First-principles data

[r2SCAN+rVV10] Fm-3m Ag(100) on Pnma CaSnO3(010) (remark: this method failed a lab check: work of separation): W_sep = 1.25 J/m²
[r2SCAN+rVV10] MgGa2O4(001) with a Re(0001) overlayer (remark: this method failed a lab check: a work of adhesion's change between two substrates): W_sep = 1.14 J/m², work of adhesion (capped at twice the metal surface energy) = 1.14 J/m², Young's contact angle = 130 deg
[r2SCAN+rVV10] VRh3(110) on a c-BN(110) substrate (remark: this method failed a lab check: work of separation): W_sep = 2.83 J/m²
[r2SCAN+rVV10] Ge(100) on a BaO(100) substrate: W_sep = 1.47 J/m², shortest interatomic distance across the interface = 2.02 Å, dipole-induced potential shift at the interface = 3.68 eV
[r2SCAN+rVV10] TiAl(101) on MgB2(10−11) (aluminium diboride structure) (remark: this method failed its lab check): W_sep = 3.31 J/m², work of adhesion (capped at twice the metal surface energy) = 3.31 J/m², Young's contact angle = 52 deg
[r2SCAN+rVV10] Ag(111) on a RbAlF4(001) substrate (remark: this method failed a lab check: work of separation): W_sep = 0.172 J/m²
[r2SCAN+rVV10] R-3m SrZrN2(10-14) on I41/a CaWO4(112): W_sep = 1.06 J/m², shortest interatomic distance across the interface = 2.37 Å
[r2SCAN+rVV10] CaF2(111) on a Cu2HgSiSe4(010) substrate: W_sep = 0.352 J/m², shortest interatomic distance across the interface = 2.28 Å, dipole-induced potential shift at the interface = -0.486 eV
[r2SCAN+rVV10] ScB12(100) on a ZnGeN2(010) substrate (remark: this method failed a lab check: work of separation): W_sep = 3.33 J/m²
[r2SCAN+rVV10] quartz-type GeO2(0001) with a Cu(111) overlayer (remark: this method failed a lab check: a work of adhesion's change between two substrates): W_sep = 0.410 J/m², work of adhesion (capped at twice the metal surface energy) = 0.405 J/m², Young's contact angle = 141 deg
[r2SCAN+rVV10] HgCdTe2(001) [zincblende (100)] on an InGaO3(10-12) substrate: W_sep = 0.42 J/m², shortest interatomic distance across the interface = 2.55 Å, dipole-induced potential shift at the interface = -1.03 eV
[r2SCAN+rVV10] I4/mmm Pr2O2Te(102) on P63mc CdSe(10-10): W_sep = 0.662 J/m², shortest interatomic distance across the interface = 2.20 Å, dipole-induced potential shift at the interface = -1.28 eV
[r2SCAN+rVV10] AlTi4N3(0001) on a PbSb2O6(11-20) substrate (remark: this method failed a lab check: work of separation): W_sep = 4.79 J/m²
[r2SCAN+rVV10] BaTe(100) on a Mg2V2O7(010) substrate: W_sep = 0.650 J/m², shortest interatomic distance across the interface = 2.54 Å, dipole-induced potential shift at the interface = -0.593 eV
[r2SCAN+rVV10] Ru4Si3(010) on a SrZnF4(001) substrate (remark: this method failed a lab check: work of separation): W_sep = 0.617 J/m²
[r2SCAN+rVV10] ErSb(100) on a TiSb2(101) substrate: W_sep = 1.19 J/m², shortest interatomic distance across the interface = 2.83 Å, contact potential across the interface = -0.20 eV
[r2SCAN+rVV10] Cu3Ge(001) on a Zr3Te(110) substrate: W_sep = 3.79 J/m², shortest interatomic distance across the interface = 2.65 Å, contact potential across the interface = 1.15 eV
[r2SCAN+rVV10] I-42d ZnGeP2(110) on Pnma GeSe(001): W_sep = 0.594 J/m², shortest interatomic distance across the interface = 2.40 Å, dipole-induced potential shift at the interface = 0.660 eV
[r2SCAN+rVV10] Al(100) on a MnSe(100) substrate (remark: this method failed a lab check: work of separation): W_sep = 0.754 J/m²
[r2SCAN+rVV10] AlInN2(100) [wurtzite (11-20)] on a Ca4P2O(110) substrate: W_sep = 1.44 J/m², shortest interatomic distance across the interface = 2.30 Å, dipole-induced potential shift at the interface = 2.12 eV
[r2SCAN+rVV10] monoclinic HfZrO4(001) [ferroelectric hafnia (100)] on a Ca2Sn(001) substrate: W_sep = 1.38 J/m², shortest interatomic distance across the interface = 2.13 Å, dipole-induced potential shift at the interface = 1.03 eV
[r2SCAN+rVV10] Co2FeAl(110) on a hexagonal Co(10-11) substrate: W_sep = 5.52 J/m², shortest interatomic distance across the interface = 2.40 Å, contact potential across the interface = 0.0933 eV
[r2SCAN+rVV10] NbSe2(0001) on a ZnV2O6(201) substrate (remark: this method failed a lab check: work of separation): W_sep = 0.260 J/m²
[r2SCAN+rVV10] BaHI(001) on a LaOF(001) substrate: W_sep = 0.57 J/m², shortest interatomic distance across the interface = 2.67 Å, dipole-induced potential shift at the interface = 0.11 eV